r2SCAN+rVV10 gives FeHfNS2 (No. 139) a cell volume V (Z = 4) of 311.0 Å³. DFT (r2SCAN) predicts that Ca2SmMgN3 (No. 123) has a cell volume V (Z = 1) of 116.5 Å³. r2SCAN+D3(BJ) gives W3MoS7Te (Cm) a conventional cell volume of 457.3 Å³, a number of atoms in the cell of 24 and a volume per atom of 19.06 Å³. DFT (r2SCAN) predicts that Li5RuO4 (No. 12) has a cell volume of 199.5 Å³, a number of atoms in the cell of 20 and a volume per atom of 9.976 Å³. DFT-PBEsol predicts that BaSi2 (P4332) has a unit-cell volume (12 atoms) of 298.2 Å³. DFT-PBEsol predicts that BaSe2 (No. 63) has a volume of the conventional unit cell (Z = 4) of 408.2 Å³. hybrid DFT (HSE06) gives LaMoN2 (No. 123) a volume of the conventional unit cell of 56.61 Å³ and a number of formula units Z of 1. CAM-B3LYP gives K2Li2SSe (No. 99) a cell volume of 137.0 Å³, a number of formula units Z of 1 and a volume per atom of 22.83 Å³. DFT (r2SCAN) gives Fe2Co3Ni4 (No. 12) a unit cell volume (18 atoms) of 196.6 Å³. DFT (r2SCAN) predicts that Rb3AlF7 (No. 127) has a unit cell volume of 369.4 Å³, a number of atoms in the cell of 22 and a volume per atom of 16.79 Å³. MACE-MPA-0 (a learned potential that was trained on PBE), at its own relaxed structure and not DFT's gives Ru2VGe (No. 225) a unit-cell volume (16 atoms) of 218.9 Å³ and a volume per atom of 13.68 Å³. DFT (r2SCAN) predicts that CoP3 (Im-3) has a unit cell volume (Z = 8) of 454.1 Å³ and a volume per atom of 14.19 Å³. DFT (r2SCAN) gives YPd2 (No. 139) a volume of the unit cell (Z = 2) of 114.0 Å³. DFT (r2SCAN) predicts that ZrTiB4 (P6/mmm) has a unit cell volume of 56.34 Å³, a number of atoms in the cell of 6 and a volume per atom of 9.390 Å³. DFT (r2SCAN) predicts that L10 PdAu (No. 123) has a unit cell volume (2 atoms) of 32.32 Å³. DFT-PBEsol predicts that In5NSb4 (No. 82) has a unit cell volume (Z = 2) of 589.2 Å³ and a volume per atom of 29.46 Å³. DFT (r2SCAN) gives Ag2SiO3 (No. 19) a unit-cell volume (Z = 4) of 322.3 Å³. DFT (LDA) predicts that HfNbSn2S8 (No. 8) has a unit cell volume (Z = 2) of 502.0 Å³. DFT (r2SCAN) gives YBCO (Ba2YCu3O7) a volume of the unit cell (13 atoms) of 172.0 Å³ and a volume per atom of 13.23 Å³. DFT (r2SCAN) gives BaBiTaO6 (No. 163) a volume of the unit cell of 299.3 Å³ and a number of atoms in the cell of 18. HISS+SOC predicts that ZrPd2Au (I4/mmm) has a unit cell volume (Z = 2) of 132.3 Å³. DFT-PBE gives GeBi2Te4 (I-4m2) a cell volume (14 atoms) of 476.0 Å³. DFT (r2SCAN) predicts that Ge3TeS2 (Pnma) has a conventional cell volume of 606.7 Å³ and a number of formula units Z of 4. r2SCAN+rVV10 gives Nd2MgSe4 (No. 227) a unit cell volume (56 atoms) of 1677 Å³ and a volume per atom of 29.94 Å³. TM gives Cs2LaBiSe4 (No. 10) a volume of the conventional unit cell (Z = 1) of 276.0 Å³ and a volume per atom of 34.50 Å³. DFT-PBEsol gives W2IrNi (Pmmm) a cell volume (Z = 1) of 55.70 Å³. DFT-PBEsol gives AlB4NP4 (No. 160) a volume of the unit cell (hexagonal axes) of 348.3 Å³ and a number of formula units Z of 3. DFT (r2SCAN) predicts that monoclinic LiErO2 has a unit-cell volume of 199.4 Å³, a number of atoms in the cell of 16 and a volume per atom of 12.46 Å³. DFT (r2SCAN) gives CsCo4S4 (Cmmm) a unit cell volume of 416.3 Å³ and a number of atoms in the cell of 18. DFT-PBEsol gives Au3Cd2In (No. 164) a unit cell volume (Z = 1) of 111.8 Å³. DFT-PBE predicts that ZrW2N3 (No. 139) has a unit cell volume of 129.9 Å³ and a number of formula units Z of 2. PBE+D3(BJ) predicts that B4N3As (No. 25) has a unit cell volume (8 atoms) of 86.86 Å³.